First-principles data

When silicon on the nitrogen site (Si_{N}) in beta-silicon nitride [P6₃/m, #176] is calculated with PBE0, the metastable trap level E_t − E_v (+1/0) is 4.06 eV and the metastable acceptor ionization energy (0/-1) is 3.18 eV.

We ran ensemble Monte Carlo (on r2SCAN's valleys corrected by HSE06) on orthorhombic Ba₂CdAs₂ [Cmc2₁, #36] and found that its electron v_d,max is 1.09 10⁷ cm/s, its field E at which electron v_d reaches 90% of v_max is 19 kV/cm, its Monte Carlo electron mobility along the field is 630 cm2/V·s and its electron v_avg from x = 0 to 50 nm under an applied field of 100 kV/cm is 2.09 10⁷ cm/s.

We ran r2SCAN on orthorhombic Ca₂TaWN₅ [Cmc2₁, #36] (remark: without LO-TO splitting) and found that its highest phonon wavenumber at q = 0 (without LO–TO splitting) is 937 cm-1.

When orthorhombic MgZn₂CrN₄ [Pmn2₁, #31] is calculated with r2SCAN, the maximum polar LO phonon wavenumber is 869 cm-1.